r²SCAN+rVV10 predicts that La₃IrS₂ in No. 139 has a number of 5d electrons per lanthanum atom in filled states of 2.0, a mean energy of the filled lanthanum 5d states measured from the Fermi level of -3.27 eV, a number of 4f electrons per lanthanum atom in filled states of 0.2, a mean energy of the filled lanthanum 4f states measured from the Fermi level of -2.64 eV, a number of 5d electrons per iridium atom in filled states of 8.0 and a mean energy of the filled iridium 5d states measured from the Fermi level of -2.73 eV.
r2SCAN gives IrPdCuSn in No. 216 a number of 5s electrons per tin atom in filled states of 1.3, a mean energy of the filled tin 5s states measured from the Fermi level of -8.90 eV, a number of 5p electrons per tin atom in filled states of 2.7 and a mean energy of the filled tin 5p states measured from the Fermi level of -4.72 eV.
r2SCAN gives Ba3Al4O9 in P-1 a number of 5p electrons per barium atom in filled states of 5.9, a Ba 5p-band center vs. VBM (occupied states) of -10.27 eV, a number of 3p electrons per aluminum atom in filled states of 0.7, an Al 3p-band center vs. VBM (occupied states) of -2.85 eV, a number of 2p electrons per oxygen atom in filled states of 5.3 and an O 2p-band center vs. VBM (occupied states) of -1.74 eV.
r²SCAN+rVV10 predicts that C₈H₁₂N₂O₄S₂Zn in No. 4 has a number of 2p electrons per nitrogen atom in filled states of 3.8, a N 2p-band center vs. VBM (occupied states) of -5.56 eV, a number of 1s electrons per hydrogen atom in filled states of 0.7, a H 1s-band center vs. VBM (occupied states) of -6.20 eV, a number of 3d electrons per zinc atom in filled states of 10 and a Zn 3d-band center vs. VBM (occupied states) of -4.82 eV.
r²SCAN+rVV10 predicts that C₂₁H₁₃BF₂N₂S in No. 2 has a number of 2p electrons per nitrogen atom in filled states of 3.5, a N 2p-band center vs. VBM (occupied states) of -5.90 eV, a number of 3p electrons per sulfur atom in filled states of 3.8, a S 3p-band center vs. VBM (occupied states) of -3.91 eV, a number of 2p electrons per fluorine atom in filled states of 5.5 and a F 2p-band center vs. VBM (occupied states) of -5.12 eV.
r2SCAN predicts that YNi₂GeP in No. 107 has a number of 4p electrons per germanium atom in filled states of 3.1, a mean energy of the filled germanium 4p states measured from the Fermi level of -3.94 eV, a number of 3p electrons per phosphorus atom in filled states of 3.8 and a mean energy of the filled phosphorus 3p states measured from the Fermi level of -4.94 eV.
r²SCAN+rVV10 predicts that Sn₂GeTe₃ in No. 71 has a number of 5s electrons per tin atom in filled states of 1.9, a mean energy of the filled tin 5s states measured from the Fermi level of -6.66 eV, a number of 5p electrons per tin atom in filled states of 2.0, a number of 4s electrons per germanium atom in filled states of 1.9, a mean energy of the filled germanium 4s states measured from the Fermi level of -7.90 eV and a number of 4p electrons per germanium atom in filled states of 2.1.
r2SCAN gives MnIrP in Pnma a number of 3d electrons per manganese atom in filled states of 5.6, a mean energy of the filled manganese 3d states measured from the Fermi level of -3.16 eV, a number of 5d electrons per iridium atom in filled states of 8.0, a mean energy of the filled iridium 5d states measured from the Fermi level of -4.15 eV, a number of 3p electrons per phosphorus atom in filled states of 3.7 and a mean energy of the filled phosphorus 3p states measured from the Fermi level of -6.15 eV.
r²SCAN+rVV10 gives Cs₆Au₃H₂Cl in No. 12 a number of 5p electrons per cesium atom in filled states of 6.0, a Cs 5p-band center vs. VBM (occupied states) of -8.12 eV, a number of 5d electrons per gold atom in filled states of 10, an Au 5d-band center vs. VBM (occupied states) of -1.84 eV, a number of 1s electrons per hydrogen atom in filled states of 1.6 and a H 1s-band center vs. VBM (occupied states) of -0.24 eV.
r²SCAN+U gives CrIrSbO6 in P42nm a number of 3d electrons per chromium atom in filled states of 4.0, a Cr 3d-band center vs. VBM (occupied states) of -3.18 eV, a number of 5d electrons per iridium atom in filled states of 6.7, an Ir 5d-band center vs. VBM (occupied states) of -3.57 eV, a number of 5s electrons per antimony atom in filled states of 0.7 and a Sb 5s-band center vs. VBM (occupied states) of -9.63 eV.
r2SCAN predicts that NaCuZrSe₃ in No. 62 has a number of 3d electrons per copper atom in filled states of 9.7, a Cu 3d-band center vs. VBM (occupied states) of -2.49 eV, a number of 4d electrons per zirconium atom in filled states of 2.7, a number of 4p electrons per selenium atom in filled states of 4.8 and a Se 4p-band center vs. VBM (occupied states) of -3.14 eV.
r²SCAN+U gives CrSnTaO₆ in No. 163 a number of 5d electrons per tantalum atom in filled states of 2.3, a Ta 5d-band center vs. VBM (occupied states) of -4.37 eV, a number of 2p electrons per oxygen atom in filled states of 5.0 and an O 2p-band center vs. VBM (occupied states) of -3.01 eV.
r2SCAN predicts that YInTeO6 in P-31c has a number of 5s electrons per tellurium atom in filled states of 0.7, a Te 5s-band center vs. VBM (occupied states) of -8.85 eV, a number of 5p electrons per tellurium atom in filled states of 1.2, a Te 5p-band center vs. VBM (occupied states) of -4.87 eV, a number of 2p electrons per oxygen atom in filled states of 5.0 and an O 2p-band center vs. VBM (occupied states) of -2.01 eV.
r²SCAN+rVV10 gives SrYAuTe₂S in No. 63 a number of 4d electrons per yttrium atom in filled states of 1.9, a number of 5d electrons per gold atom in filled states of 9.7, an Au 5d-band center vs. VBM (occupied states) of -4.31 eV, a number of 5s electrons per tellurium atom in filled states of 1.8, a Te 5s-band center vs. VBM (occupied states) of -11.13 eV and a number of 5p electrons per tellurium atom in filled states of 4.8.
r2SCAN predicts that Cu₃Zn in No. 139 has a number of 3d electrons per copper atom in filled states of 9.8, a mean energy of the filled copper 3d states measured from the Fermi level of -3.22 eV, a number of 3d electrons per zinc atom in filled states of 10 and a mean energy of the filled zinc 3d states measured from the Fermi level of -7.72 eV.
r2SCAN gives CuScSn₂S₅ in No. 36 a number of 3d electrons per copper atom in filled states of 9.7, a Cu 3d-band center vs. VBM (occupied states) of -2.05 eV, a number of 3d electrons per scandium atom in filled states of 1.7, a number of 5s electrons per tin atom in filled states of 1.5, a Sn 5s-band center vs. VBM (occupied states) of -6.92 eV and a number of 5p electrons per tin atom in filled states of 1.8.
r²SCAN+rVV10 gives La6RuIr2Cl3 in C2/m a number of 5d electrons per lanthanum atom in filled states of 2.0, a mean energy of the filled lanthanum 5d states measured from the Fermi level of -2.27 eV, a number of 4f electrons per lanthanum atom in filled states of 0.2, a mean energy of the filled lanthanum 4f states measured from the Fermi level of -2.19 eV, a number of 4d electrons per ruthenium atom in filled states of 7.4 and a mean energy of the filled ruthenium 4d states measured from the Fermi level of -1.80 eV.
r²SCAN+rVV10 predicts that Sn₆Se₅S in No. 12 has a number of 5s electrons per tin atom in filled states of 1.9, a mean energy of the filled tin 5s states measured from the Fermi level of -6.40 eV, a number of 5p electrons per tin atom in filled states of 1.7, a number of 4p electrons per selenium atom in filled states of 4.5, a mean energy of the filled selenium 4p states measured from the Fermi level of -3.70 eV and a number of 3p electrons per sulfur atom in filled states of 4.6.
r2SCAN predicts that Ni₂CuZn in No. 8 has a number of 3d electrons per nickel atom in filled states of 9.0, a mean energy of the filled nickel 3d states measured from the Fermi level of -1.62 eV, a number of 3d electrons per copper atom in filled states of 9.8, a mean energy of the filled copper 3d states measured from the Fermi level of -3.11 eV, a number of 3d electrons per zinc atom in filled states of 10 and a mean energy of the filled zinc 3d states measured from the Fermi level of -7.52 eV.
r2SCAN predicts that ZnHfN₂ in No. 122 has a number of 3d electrons per zinc atom in filled states of 9.9, a Zn 3d-band center vs. VBM (occupied states) of -5.18 eV, a number of 5d electrons per hafnium atom in filled states of 2.1, a Hf 5d-band center vs. VBM (occupied states) of -2.36 eV, a number of 2p electrons per nitrogen atom in filled states of 4.4 and a N 2p-band center vs. VBM (occupied states) of -1.94 eV.
r²SCAN+U+rVV10 gives Cs₃KMn₂Br₉ in No. 164 a number of 5p electrons per cesium atom in filled states of 6.0, a mean energy of the filled cesium 5p states measured from the Fermi level of -7.15 eV, a number of 3p electrons per potassium atom in filled states of 6.0, a mean energy of the filled potassium 3p states measured from the Fermi level of -12.35 eV, a number of 3d electrons per manganese atom in filled states of 5.2 and a mean energy of the filled manganese 3d states measured from the Fermi level of -3.86 eV.
r²SCAN+U gives GdCu3Mn4O12 in Im-3 a number of 3d electrons per manganese atom in filled states of 4.8, a mean energy of the filled manganese 3d states measured from the Fermi level of -5.00 eV, a number of 2p electrons per oxygen atom in filled states of 5.0 and a mean energy of the filled oxygen 2p states measured from the Fermi level of -4.20 eV.
r²SCAN+rVV10 predicts that C₁₂H₁₁CuIN₃O in No. 2 has a number of 3d electrons per copper atom in filled states of 9.8, a Cu 3d-band center vs. VBM (occupied states) of -0.97 eV, a number of 2p electrons per carbon atom in filled states of 2.5, a C 2p-band center vs. VBM (occupied states) of -6.41 eV, a number of 2p electrons per oxygen atom in filled states of 4.6 and an O 2p-band center vs. VBM (occupied states) of -4.96 eV.
r2SCAN predicts that Y₄RhInGe₄ in No. 12 has a number of 5p electrons per indium atom in filled states of 2.1, a mean energy of the filled indium 5p states measured from the Fermi level of -3.23 eV, a number of 4s electrons per germanium atom in filled states of 1.3, a mean energy of the filled germanium 4s states measured from the Fermi level of -9.04 eV, a number of 4p electrons per germanium atom in filled states of 2.9 and a mean energy of the filled germanium 4p states measured from the Fermi level of -3.02 eV.